Calculated properties

BiCs$_{2}$LiO$_{3}$ [P2$_{1}$/m] by DFT-HSE06 → net moment 0.00 μB/atom
Br$_{8}$MoNa$_{3}$ [C222] by r²SCAN+U+rVV10 → net moment 0.08 μB/atom
Sr2NbMoO6 [P21/c] by r²SCAN+U → net moment 0.00 μB/atom
BiGa$_{24}$In$_{8}$P$_{31}$ [Cm] by r²SCANh → net moment 0.00 μB/atom
La$_{3}$O$_{7}$Sb [Cmcm] by r²SCANh → net moment 0.00 μB/atom
AuC$_{8}$Ca$_{2}$ [R$\bar{3}$m] by DFT-r2SCAN → net moment 0.00 μB/atom
GeMg$_{6}$O$_{8}$ [Fm$\bar{3}$m] by DFT-r2SCAN → net moment 0.00 μB/atom
BaNi8P4 [I4/m] by DFT-r2SCAN → net moment 0.00 μB/atom
BC$_{4}$LiN$_{4}$ [P$\bar{4}$3m] by DFT-PBEsol → net moment 0.00 μB/atom
AsLaS [P4mm] by r²SCAN+rVV10 → net moment 0.00 μB/atom
AgBr$_{6}$Zr [C2/m] by r²SCAN+rVV10 → net moment 0.00 μB/atom
Li$_{3}$O$_{6}$Sc$_{2}$V [P$\bar{1}$] by r²SCAN+U → net moment 0.00 μB/atom
GeLa$_{4}$Se$_{3}$ [Pm$\bar{3}$m] by r²SCAN+rVV10 → net moment 0.00 μB/atom
AuTa$_{2}$ [P4$_{2}$/mnm] by DFT-r2SCAN → net moment 0.00 μB/atom
C$_{4}$TaTi$_{2}$V$_{3}$ [P$\bar{3}$m1], external pressure of 16 GPa by DFT-r2SCAN → net moment 0.22 μB/atom
Se$_{2}$V [R3m], external pressure of 4 GPa by PBEsol+SOC → net moment 0.25 μB/atom
BaPbAl4O8 [Imm2] by DFT-HSE06 → net moment 0.00 μB/atom
Na2Ti2As2O [I4/mmm] by r²SCAN+D4 (remark: in its own antiferromagnetic order) → net moment 0.00 μB/atom
SeTeZr [P3m1] by r²SCAN+rVV10 → net moment 0.00 μB/atom
Ag$_{5}$F$_{8}$Zn [I$\bar{4}$] by DFT-r2SCAN → net moment 0.07 μB/atom
Rb$_{3}$PuO$_{4}$(OH)$_{2}$·H$_{2}$O [P2$_{1}$/c] by r²SCAN+U → net moment 0.07 μB/atom
NaPdVO4 [P4122] by DFT-r2SCAN → net moment 0.00 μB/atom
AcCrMoO6 [P312] by r²SCAN+U → net moment 0.33 μB/atom
B$_{2}$Fe$_{3}$ [P4/mbm] by DFT-r2SCAN → net moment 1.44 μB/atom